Simulation summary

crystal	space group	functional	remark	piezoelectric strain coefficient (d15) [pC/N]	piezoelectric strain coefficient (d24) [pC/N]	piezoelectric strain coefficient (d31) [pC/N]	piezoelectric strain coefficient (d32) [pC/N]	piezoelectric strain coefficient (d33) [pC/N]
Y3GaO6	Cmc21	DFT (r2SCAN)	signs depend on the cell's orientation	5.6	3.2	-0.2	-1.3	1.1